First-principles data

r2SCAN run on tetragonal MnPd3Ga2 (No. 123) finished: energy above hull = 58 meV/atom, cohesive energy = 4.10 eV/atom, states at Fermi level = 0.38 per eV per atom, unenhanced Sommerfeld coefficient = 5.40 mJ/(mol K²), density = 9.70 g/cm³
r2SCAN run on tetragonal LaPd6Au (No. 123) finished: energy above hull = 51 meV/atom, cohesive energy = 4.43 eV/atom, states at Fermi level = 0.59 per eV per atom, unenhanced Sommerfeld coefficient = 11.12 mJ/(mol K²), density = 11.89 g/cm³, formation energy with spin-orbit coupling = -0.432 eV/atom